Calculated properties

According to HSE06, Ba2In3Ge in R-3m has a unit-cell volume (hexagonal axes) of 530.6 Å³ and a number of atoms in the cell of 18.
According to r2SCAN, In3GaAsSb3 in Amm2 has a unit cell volume of 510.3 Å³ and a number of formula units Z of 2.
According to r²SCAN+rVV10, defect chalcopyrite ZnGa₂S₄ has a conventional cell volume of 288.0 Å³, a number of atoms in the cell of 14 and a volume per atom of 20.57 Å³.
According to r²SCAN-L, WCo2Zn in P4/mmm has a unit cell volume of 49.36 Å³ and a number of atoms in the cell of 4.
At the r²SCAN+rVV10 level, Li15Mg9Pd11AgSn12 in P3m1 shows a volume of the conventional unit cell of 796.3 Å³ and a number of formula units Z of 1.
According to SevenNet-0 (machine-learned potential), AgGaO₂ in P3m1, trigonal has a volume of the conventional unit cell (Z = 1) of 56.87 Å³.
According to HSE06, LaPt in P6₃/mmc, hexagonal has a unit cell volume (4 atoms) of 106.4 Å³.
At the rev-vdW-DF2 level, CTe₂ in P4₂/mnm, tetragonal shows a unit cell volume of 209.9 Å³ and a number of atoms in the cell of 6.